| Crystal | Symmetry | Functional | min. optical phonon freq. (Γ point) [cm^-1] | Wavenumber of the highest vibrational mode at the Brillouin zone center with TO–LO splitting [cm^-1] | Mean wavenumber of the polar vibrational modes [cm^-1] |
|---|---|---|---|---|---|
| Ba5Hf5Ge2S19 | P21 | r²SCAN+rVV10 | 28 | 450 | 91 |